Simulation summary

PBEsol run on LaZn₂GaAl (space group Imm2), +1% biaxial strain in the (001) plane finished: DOS within ~0.2 eV of EF = 0.297 states/eV per atom, E_strain = 1.118 meV per atom, average in-plane stress (tensile positive) = 1.046 GPa